Calculated properties

Crystal, Space group, Theory, Result
FeErB4, "Pbam, #55", r2SCAN, elastic constant (C11) 531 GPa; elastic constant (C12) 80.5 GPa; elastic constant (C13) 69.0 GPa; elastic constant (C22) 519 GPa; elastic constant (C23) 73.5 GPa; elastic constant (C33) 378 GPa
SrGe2O5, "P-1, #2", r2SCAN, elastic constant (C11) 207 GPa; elastic constant (C12) 92.0 GPa; elastic constant (C13) 88.1 GPa; elastic constant (C22) 224 GPa; elastic constant (C23) 85.5 GPa; elastic constant (C33) 271 GPa
GaCuY2Ge2, "Pmm2, #25", r2SCAN, elastic constant (C44) 68.8 GPa; elastic constant (C55) 60.0 GPa; elastic constant (C66) 60.2 GPa
Zn2AuPtMg2Sc2, "P-4m2, #115", r2SCAN, elastic constant (C11) 170 GPa; elastic constant (C12) 38.7 GPa; elastic constant (C13) 84.3 GPa; elastic constant (C33) 122 GPa; elastic constant (C44) 66.5 GPa; elastic constant (C66) 21.2 GPa
Nb3Mn3N, I41md, r2SCAN, elastic constant (C11) 325 GPa; elastic constant (C12) 79.2 GPa; elastic constant (C13) 67.0 GPa; elastic constant (C33) 326 GPa; elastic constant (C44) 110 GPa; elastic constant (C66) 128 GPa
C6H4Cl2CuN2, P21/c, r2SCAN+rVV10, elastic constant (C44) 3.1 GPa; elastic constant (C55) 5.1 GPa; elastic constant (C66) 6.2 GPa; elastic constant (C15) 0.9 GPa; elastic constant (C25) 0.0 GPa; elastic constant (C35) 3.4 GPa
BaAg(CO3)2, C2/c, r2SCAN, elastic constant (C46) 3.4 GPa
Pd3Pb2S2, R-3m, r2SCAN, elastic constant (C11) 85.0 GPa; elastic constant (C12) 48.8 GPa; elastic constant (C13) 55.5 GPa; elastic constant (C33) 126 GPa; elastic constant (C44) 28.1 GPa; elastic constant (C14) -3.6 GPa
VTa2B4, "Immm, #71", r2SCAN, elastic constant (C11) 616 GPa; elastic constant (C12) 160 GPa; elastic constant (C13) 135 GPa; elastic constant (C22) 498 GPa; elastic constant (C23) 180 GPa; elastic constant (C33) 596 GPa
Ti2Pd2InAl, P-6m2, r2SCAN, elastic constant (C11) 248 GPa; elastic constant (C12) 125 GPa; elastic constant (C13) 80.7 GPa; elastic constant (C33) 185 GPa; elastic constant (C44) 28.5 GPa
Cu2Ca5, "C2/c, #15", r2SCAN, elastic constant (C44) 16.4 GPa; elastic constant (C55) 16.3 GPa; elastic constant (C66) 5.3 GPa; elastic constant (C15) -0.8 GPa; elastic constant (C25) -0.9 GPa; elastic constant (C35) -0.3 GPa
Ta2BaN4, "Cc, #9", r2SCAN, elastic constant (C44) 32.8 GPa; elastic constant (C55) 32.8 GPa; elastic constant (C66) 25.1 GPa; elastic constant (C15) 4.9 GPa; elastic constant (C25) -3.8 GPa; elastic constant (C35) 0.0 GPa